| Crystal | Symmetry | Theory | Optical dielectric constant (real part, 633 nm) | Imaginary part of the dielectric function at 633 nm |
|---|---|---|---|---|
| PdAg4Au4 | I4/mmm | r2SCAN | -10 | 9.2 |
| intermetallic TaV2Ru3 | P4/mmm | r2SCAN | 19 | 44 |
| Cs2HgF (cesium mercury fluoride) | C2/m | r²SCAN+rVV10 | 1.4 | 2.1 |
| intermetallic Y2InGa9 | P4/mmm | r2SCAN | -33 | 31 |